We ran r2SCAN on Sc3AuN (Imma, no. 74) and found that its N(E_F) with SOC is 0.73 per eV per atom. We ran r2SCAN+rVV10 on TlAuI3 (C2/m, no. 12) and found that its shortest Au–I distance is 2.60 Å and its shortest Tl–I distance is 3.45 Å. We ran r2SCAN on a ZrBi/Si(111) Schottky contact and found that its areal energy density of the interface is 0.32 J m⁻². We ran HSEsol on V2WMo (Fm-3m) and found that its density of states N(E) averaged over approximately E_F ± 0.2 eV is 0.600 states/eV per atom and its Fermi-surface average of v_F is 7.355 10⁵ m/s. When Li4NiPtO6 (C2, no. 5) is calculated with r2SCAN+U, the mean Bader atomic volume of lithium is 2.8 Å3, the mean Bader atomic volume of nickel is 6.7 Å3, the mean Bader atomic volume of platinum is 12.1 Å3 and the mean Bader atomic volume of oxygen is 12.1 Å3. When Rh2Ga3 (P-3m1, no. 164) is calculated with r2SCAN, the mean Bader atomic volume of rhodium is 18.0 Å3 and the mean Bader atomic volume of gallium is 13.7 Å3. When LaPdCu (C2/m) is calculated with r2SCAN, the ħω_p (intraband, unscreened) is 3.58 eV, the minimum unscreened plasma energy over polarizations is 3.25 eV, the first (lowest) plasmon energy is 10.09 eV, the fraction of incident sunlight absorbed by an opaque specimen is 44 %, the daylight transmission at 10 nm thickness is 28 % and the width of the hyperbolic frequency range is 0.00 eV. When Ca2UH8 (Immm) is calculated with HSE06, the calculated minimum direct energy gap is 2.28 eV.